Calculated properties

crystal	space group	method	lowest zone-center optical phonon frequency (negative if imaginary) [1/cm]
orthorhombic Au2HgSiS2Se2	Fmm2	DFT (LDA)	-27.98